DFT results

Nb2RuPtSn2 (I-42d), (101) surface, ending in half a plane of NbSn over Pt, NbSn and Ru, from the bulk band edges by r2SCAN => surface ionisation energy 4.66 eV
monoclinic TlSbP₂S₆ (P2₁), sulfur-site oxygen, site 2a at 0.33 0.42 0.0 by r2SCAN+rVV10 with HSE06 band edges (remark: further charges may be stable) => N_unpaired (q = +1) 1, N_unpaired (q = 0) 0.00
monoclinic LiEuB₃S₆ (Cc) by HSE06 => calculated bandgap energy 2.52 eV
Li2Pt3B (P4332) by HSE06+D3 => E_f -0.64 eV per atom
monoclinic SrZnAs₂O₇ (P2₁/c) by r2SCAN (remark: without LO-TO splitting) => highest optical phonon frequency at Γ 903 cm-1
SrHgZn2F8 (I-4) by r2SCAN => electric field gradient V_zz at Sr -1.52 ×10²¹ V/m², asymmetry parameter of the electric field gradient at Sr 0.00, unsigned quadrupole coupling constant (QCC) of Sr 11.2 MHz, frequency of the uppermost Sr NQR line 1.86 MHz
orthorhombic ZnSn₂O₅ (Cmcm), free carriers (electrons) by HSE06 + SOC => peak thermoelectric power factor per relaxation time at room temperature 2.1 ×10¹⁰ W/(m K² s), peak thermoelectric power factor per relaxation time at 600 K 5.9 ×10¹⁰ W/(m K² s), peak thermoelectric power factor per relaxation time at 900 K 11 ×10¹⁰ W/(m K² s)
trigonal TlGdMo₂O₈ (P3̄m1) by r2SCAN => 4f orbital population per Gd atom (occupied states) 7.1, occupied Gd 4f band centre relative to the VBM -1.93 eV, 4d orbital population per Mo atom (occupied states) 3.4, occupied Mo 4d band centre relative to the VBM -3.55 eV, 2p orbital population per O atom (occupied states) 4.7, occupied O 2p band centre relative to the VBM -1.83 eV
hexagonal LaRhIn (P6̄2m), (0001) surface, La₃Rh-terminated, with Rh₂In₃ beneath and, on the other side, Rh₂In₃-terminated, with La₃Rh beneath by r2SCAN => average surface energy 1.21 J/m², tensile surface stress averaged over both faces and all in-plane directions 1.0 N/m
monoclinic YAg₂SnS₄ (P2/m) by r2SCAN => E_f -0.92 eV per atom
ScHfRuRh (F-43m) by r2SCAN => density of states at the Fermi energy 0.26 per eV per atom
CdZn4SSe4 (Imm2) by Stillinger-Weber (force field) => volume 23.2 Å³ per atom
orthorhombic Y₂CuGe (Amm2) by LDA => density of states within about 0.2 eV of the Fermi energy 0.873 states/eV per atom, average v_F 2.253 10⁵ m/s
rhombohedral CdNi₂TeO₆ (R3) by r2SCAN+U => rigidity modulus 63 GPa, modulus of elasticity in tension 169 GPa
cubic BaPt₄Bi₁₂ (Im3̄) by r2SCAN+rVV10 => electric field gradient V_zz at Ba 0.00 ×10²¹ V/m², electric field gradient V_zz at Bi 10.2 ×10²¹ V/m², asymmetry parameter of the electric field gradient at Bi 0.55, unsigned quadrupole coupling constant (QCC) of Bi 105 MHz, frequency of the uppermost Bi NQR line 17.0 MHz
bilayer with ZrS₃ on top of PtTeSe by r2SCAN+rVV10 => interlayer binding energy 16.0 meV Å⁻², vdW gap width 3.34 Å, interface dipole -0.108 eV
TiBi4 (Ibam) by r2SCAN+rVV10 => E_f -0.05 eV per atom
orthorhombic Sc₂NiS (Cmcm) by r2SCAN => hyperbolic window width 0.00 eV, average interband ε₂ between 800 and 2500 nm 28
orthorhombic Y₂AlSi (Amm2), (001) surface by r2SCAN => surface energy per unit area 0.97 J/m²
tetragonal RbMgBi (P4/nmm) by PET-OMat-S (machine-learned potential) => E_f -0.45 eV per atom
rhombohedral NaReCl₆ (R3̄) by PET-OMat-S (machine-learned potential) (remark: without LO-TO splitting) => highest optical phonon frequency at Γ 359 cm-1
tetragonal Cd₂BiI (I4̄2d) by r2SCAN+rVV10 => hull distance 102 meV per atom, cohesion energy 1.83 eV per atom, density 6.00 g/cm³, formation energy E_f calculated with spin–orbit coupling (SOC) -0.145 eV per atom
hexagonal Mg₃Rh₃CuGa₂ (P6̄2m) by r2SCAN => electric field gradient V_zz at Mg 0.60 ×10²¹ V/m², asymmetry parameter of the electric field gradient at Mg 0.03, unsigned quadrupole coupling constant (QCC) of Mg 2.89 MHz, frequency of the uppermost Mg NQR line 0.866 MHz, electric field gradient V_zz at Rh -6.47 ×10²¹ V/m², asymmetry parameter of the electric field gradient at Rh 0.68
monoclinic VFe₄Ga (C2/m) by r2SCAN => 4p orbital population per Ga atom (occupied states) 2.8, centroid of the occupied Ga 4p PDOS (E_F = 0) -3.85 eV
BaSiF6 (R-3) by r2SCAN => density 4.47 g/cm³, cohesion energy 5.34 eV per atom [experimental value: BaSiF6 (rhombohedral, R-3m): density 4.29 g/cm³]
HgCdSe2 (Cm), (11-3) surface, ending in HgCdSe2 over HgCdSe2 by r2SCAN+rVV10 => average surface energy 0.38 J/m², tensile surface stress averaged over both faces and all in-plane directions 0.3 N/m
Nb2CH (P3m1) by r2SCAN => E_f -0.56 eV per atom
orthorhombic SrYAuSi₃ (Fmmm) by r2SCAN => ε″ (interband, 0.5 eV) 15, ε″ (interband, 0.75 eV) 16, ε″ (interband, 1 eV) 17, ε″ (interband, 1.25 eV) 13, ε″ (interband, 1.5 eV) 14, ε″ (interband, 2 eV) 15
HfMoCr (Imma) by r2SCAN => maximum sphere-projected spin moment 1.91 μB, E(best non-AM order) − E(best AM order) -31 meV per magnetic atom
wurtzite BeO (P63mc), N on O's site by r2SCAN with HSE06 band edges => emission FWHM at room temperature for electron capture in charge state 0 0.95 eV
trigonal K₃V₃O₈ (P3̄m1) by r2SCAN+U => lowest optical phonon frequency at Γ 61 cm-1
4H-ZnS (P63mc), interstitial H by HSE06 => transition level (+/−) above E_v 2.26 eV, transition level (+/−) below E_c 1.15 eV